Simulation summary

Within r2SCAN, intermetallic Sr₂InSn₆ (Immm) is found to have a DOS at E_F with SOC of 0.38 per eV per atom. BaTiRhP₂ (barium titanium rhodium phosphide) (I4̄m2) was studied in r2SCAN, where its avg. Bader charge (Ba) equals 1.35 e, its avg. Bader charge (Ti) equals 1.51 e, its avg. Bader charge (Rh) equals -0.48 e and its avg. Bader charge (P) equals -1.19 e. A-type Y₂O₃ (P3̄m1) (-3.6% uniaxial deformation along [11̄00], cell otherwise fixed) was studied in PBEsol, where its directional harmonic mean hole mass ⟨1/m_h*⟩⁻¹ equals 0.850 m_e, its strain-induced change in total energy equals 15.29 meV per atom and its uniaxial tensile stress (negative in compression) equals -10.21 GPa. Within r2SCAN, DyNi₁₂B₆ (dysprosium nickel boride) (R3̄m) is found to have an elastic tensor component C11 of 358 GPa, an elastic tensor component C12 of 153 GPa, an elastic tensor component C13 of 140 GPa, an elastic tensor component C33 of 357 GPa, an elastic tensor component C44 of 112 GPa and an elastic tensor component C14 of -22.6 GPa. Within r2SCAN, the (112̄) surface of Ba₂Ca(BO₃)₂ (C2/m) (outermost layer O, subsurface O and Ba, from the bulk band edges) is found to have a surface ionization potential (IP) of 4.9 eV. Within phonons at Γ and the response to a field (r2SCAN), spinel Y₂MgSe₄ is found to have a total (electronic + ionic) dielectric constant passed to AMSET of 12.3 and a ħω_po of 31 meV. Within r2SCAN+rVV10, In₃SnS₆ (indium tin sulfide) (P2₁/m) is found to have an electronic density of states at the Fermi level N(E_F) of 0.088 per eV per atom. Mn2CoZn (P4mm) was studied in PBEsol (remark: doubtful), where its volume equals 11 Å^3/atom.